First-principles data

According to r²SCAN, PbZrO₃ in P2₁/m, No. 11 has a unit cell volume (Z = 2) of 140.0 Å³.

At the r²SCAN level, La2MgPt3Zn4 in P-4m2 shows a unit-cell volume of 197.2 Å³ and a number of atoms in the cell of 10.

According to rVV10, InSbSe in Pm, No. 6 has a unit cell volume of 206.5 Å³ and a number of atoms in the cell of 6.

According to r2SCAN-L, PtPd5 in C2/m has a unit cell volume of 183.9 Å³ and a number of atoms in the cell of 12.